First-principles data

Calculations on rhombohedral FePd$_{2}$Au [R$\bar{3}$m] with PBEsol (remark: another spin order may be lower) yield a magnetic moment per formula unit of 3.58 μB.
Calculations on tetragonal In$_{2}$CrCl$_{4}$ [I4/mmm] with r2SCAN+U+rVV10 yield a magnetic moment per formula unit of 4.00 μB.
Calculations on monoclinic Pb$_{2}$CdF$_{6}$ [P2$_{1}$/c] with PBE yield a magnetic moment per formula unit of 0.00 μB.
With LDA, we obtain for rhombohedral Co$_{4}$Ga$_{3}$Ge [R3] a magnetic moment per formula unit of 0.00 μB.
Calculations on RuPbGeTaO6 [F-43m] with WC (remark: another spin order may be lower) yield a magnetic moment per formula unit of 0.82 μB.
With AM05, we obtain for SrMoF6 [P312] a magnetic moment per formula unit of 2.0 μB.
Calculations on KMnCl3 [P63/mmc] with r2SCAN+U+rVV10 yield a magnetic moment per formula unit of 0.00 μB.
Calculations on monoclinic Zn$_{3}$Ga$_{2}$Se$_{6}$ [Cm] with HSE06 yield a magnetic moment per formula unit of 0.00 μB.